Computed values

Compound	Symmetry	System	Method	Remark	Result
hexagonal Ni3Sn	P6_3/mmc	Sn 3d level, reference: white tin, in space group 141	r²SCAN	-	binding energy from the Fermi level 484.95 eV; binding energy shift 0.05 eV; initial state part of the shift -0.22 eV; screening part of the shift 0.27 eV
tetragonal LaPdGa6	P4/mmm	Pd 3d5/2 level	HSE06	-	binding energy from the Fermi level 335.04 eV
delafossite CoPdO2	R-3m	Pd 3d5/2 core level	r²SCAN+U	-	binding energy from the Fermi level 336.13 eV
tetragonal Sc3C4	P4/mnc	C 1s level, reference: graphite, in space group 194	r²SCAN	-	binding energy from the Fermi level 282.38 eV; binding energy shift -2.02 eV; initial state part of the shift -0.99 eV; screening part of the shift -1.03 eV
B20 PtAl	P2_13	Pt 4f7/2 level	HSE06	The crystal has few states at the Fermi level, so the lifted electron may raise that level in the supercell, and the energy with it. In r2SCAN such crystals' lines lay up to 0.8 eV above those with the electron taken out	binding energy from the Fermi level 70.98 eV